Simulation summary

Calculations on ordered Cd₀.₅Zn₀.₅Te₀.₅Se₀.₅ (space group Cc, monoclinic) with r²SCAN+rVV10 and r²SCAN (remark: signs depend on the cell's orientation) yield a piezoelectric stress coefficient (e31) of -0.07 C/m², a piezoelectric stress coefficient (e32) of 0.08 C/m², a piezoelectric stress coefficient (e33) of 0.00 C/m² and a piezoelectric stress coefficient (e35) of 0.02 C/m².

Calculations on Ba2LaInO5 (space group Cmc21) with DFT (r2SCAN) (remark: signs depend on the cell's orientation) yield a piezoelectric stress coefficient (e15) of 0.15 C/m², a piezoelectric stress coefficient (e24) of -0.12 C/m², a piezoelectric stress coefficient (e31) of 0.00 C/m², a piezoelectric stress coefficient (e32) of 0.30 C/m² and a piezoelectric stress coefficient (e33) of 0.16 C/m².

With r²SCAN+rVV10 and r²SCAN, we obtain for YInTeSe (space group R3m, rhombohedral) (remark: signs depend on the cell's orientation) a piezoelectric stress coefficient (e15) of 0.38 C/m², a piezoelectric stress coefficient (e22) of -0.02 C/m², a piezoelectric stress coefficient (e31) of 1.00 C/m² and a piezoelectric stress coefficient (e33) of 0.91 C/m².

With DFT (r2SCAN), we obtain for BaSrBiSbO₆ (space group R3, rhombohedral) (remark: signs depend on the cell's orientation) a piezoelectric stress coefficient (e11) of -0.31 C/m², a piezoelectric stress coefficient (e14) of 0.89 C/m², a piezoelectric stress coefficient (e15) of -1.02 C/m², a piezoelectric stress coefficient (e22) of 0.57 C/m², a piezoelectric stress coefficient (e31) of -0.60 C/m² and a piezoelectric stress coefficient (e33) of -0.94 C/m².

Calculations on CaY₃Ti₄O₁₂ (space group P1, triclinic) with r²SCAN+U and HSE06 (remark: signs depend on the cell's orientation) yield a piezoelectric stress coefficient (e31) of 0.01 C/m², a piezoelectric stress coefficient (e32) of -0.02 C/m², a piezoelectric stress coefficient (e33) of -0.27 C/m², a piezoelectric stress coefficient (e34) of -0.27 C/m², a piezoelectric stress coefficient (e35) of -0.11 C/m² and a piezoelectric stress coefficient (e36) of -0.09 C/m².

Calculations on CsCrF₄ (space group P6̄2m, hexagonal) with r²SCAN+U and HSE06 (remark: signs depend on the cell's orientation) yield a piezoelectric stress coefficient (e11) of 0.00 C/m².

With DFT (r2SCAN), we obtain for LaY₃O₆ (space group C2, monoclinic) (remark: signs depend on the cell's orientation) a piezoelectric stress coefficient (e14) of 0.00 C/m², a piezoelectric stress coefficient (e16) of -0.12 C/m², a piezoelectric stress coefficient (e21) of -0.20 C/m², a piezoelectric stress coefficient (e22) of -0.13 C/m², a piezoelectric stress coefficient (e23) of -0.06 C/m² and a piezoelectric stress coefficient (e25) of 0.01 C/m².

With r²SCAN+rVV10 and r²SCAN, we obtain for ZnIn₂Se₃S (space group P1, triclinic) (remark: signs depend on the cell's orientation) a piezoelectric stress coefficient (e31) of 0.03 C/m², a piezoelectric stress coefficient (e32) of -0.05 C/m², a piezoelectric stress coefficient (e33) of -0.02 C/m², a piezoelectric stress coefficient (e34) of 0.01 C/m², a piezoelectric stress coefficient (e35) of 0.01 C/m² and a piezoelectric stress coefficient (e36) of 0.27 C/m².

With r²SCAN+rVV10 and r²SCAN, we obtain for Au₂(SeO₃)₂(SeO₄) (space group Cmc2₁, orthorhombic) (remark: signs depend on the cell's orientation) a piezoelectric stress coefficient (e15) of 0.22 C/m², a piezoelectric stress coefficient (e24) of 0.22 C/m², a piezoelectric stress coefficient (e31) of 0.12 C/m², a piezoelectric stress coefficient (e32) of 0.08 C/m² and a piezoelectric stress coefficient (e33) of 0.35 C/m².

Calculations on LiFeSiO₄ (space group Pc, monoclinic) with r²SCAN+U and HSE06 (remark: signs depend on the cell's orientation) yield a piezoelectric stress coefficient (e11) of -0.71 C/m², a piezoelectric stress coefficient (e12) of 0.20 C/m², a piezoelectric stress coefficient (e13) of 0.24 C/m², a piezoelectric stress coefficient (e15) of 0.05 C/m², a piezoelectric stress coefficient (e24) of -0.04 C/m² and a piezoelectric stress coefficient (e26) of 0.17 C/m².

Calculations on InPSe₂S₂ (space group C2, monoclinic) with r²SCAN+rVV10 and r²SCAN (remark: signs depend on the cell's orientation) yield a piezoelectric stress coefficient (e34) of -0.08 C/m² and a piezoelectric stress coefficient (e36) of -0.03 C/m².